DFT results

crystal	symmetry	method	remark	energy difference ΔE with respect to the fluorite structure [meV per atom]
CaF2	Pnma	sX-LDA	doubtful: it includes the strain energy of another functional's geometry	40.26